Compound & Space group & Case & Method & Density of states within about 0.2 eV of the Fermi energy [states/eV per atom] & Highest spin moment of any atom [μ_B] & Maximum absolute m_orb over all atomic sites [μ_B] \\
\hline
Mn2PtPdNi2 & P4/mmm & at 4 GPa & PBEsol+SOC & 1.065 & 3.504 & 0.039 \\